1. orthorhombic ordered Ga0.5Al1.5NSb [#35]: HISS cell volume per atom 18.7 A^3/atom
2. tetragonal AgIn3Sb2Se2 [#115]: PBEsol cell volume per atom 30.9 A^3/atom
3. monoclinic Tl3CmCl6 [#14]: r2SCAN+rVV10 cell volume per atom 31.2 A^3/atom
4. K2Mn3Cl8 [C2/m]: r2SCAN+U+rVV10 cell volume per atom 26.7 A^3/atom
5. rhombohedral ZnAl4Sb4S [#160]: OFR2 cell volume per atom 27.3 A^3/atom
6. Ba3AlSb2O9 [P-3m1]: r2SCAN cell volume per atom 13.5 A^3/atom
7. monoclinic Ca2Au2Ga [#12]: PET-OMat-S (machine-learned potential) cell volume per atom 23.8 A^3/atom
8. monoclinic Sr2Ge3O8 [#12]: HSE06 cell volume per atom 12.6 A^3/atom
9. rhombohedral KFeO3 [#146]: MACE-MPA-0+D3(BJ) (machine-learned potential) cell volume per atom 14.3 A^3/atom
10. CrCo2Rh [I-4m2]: r2SCAN cell volume per atom 12.2 A^3/atom
11. hcp Ar: r2SCAN+rVV10 cell volume per atom 34.8 A^3/atom
12. monoclinic SrCaMg4BiSb3 [#11]: r2SCAN cell volume per atom 30.8 A^3/atom